First-principles data

- SnPtSe4 (C2/m), sheet, 1 layer: HSE06 theoretical smallest direct gap 1.946 eV
- CaB2HfO6 (R-3c), -3.6% biaxial strain in the (0001) plane: r²SCAN+SOC theoretical smallest direct gap 5.602 eV
- CsNaSeF6 (P312), +2% (0001) biaxial strain, out-of-plane dimension fixed: HSE06 theoretical smallest direct gap 5.806 eV
- rock salt magnesium monosulfide (Fm-3m): HSE06@PBE theoretical smallest direct gap 4.885 eV
- AlB2P2As (Imm2), at 5 GPa: HSE06 theoretical smallest direct gap 0.964 eV
- HfTi2SiO8 (Cmm2), (0 1 0) surface, film 9.7 angstroms in thickness: LDA theoretical smallest direct gap 1.153 eV
- Rb2CaMgSb2 (P-4m2): HSE06 theoretical smallest direct gap 1.823 eV
- Al2Tl2OSe3 (P3m1): HSE06 theoretical smallest direct gap 1.347 eV, hole mass (harmonic mean over directions) 0.590 m_e